First-principles data

With r2SCAN, we obtain for the (11-20) surface of Hf4SbAsP2 (space group P-6m2) (3.7 Å film) a work function of 4.60 eV.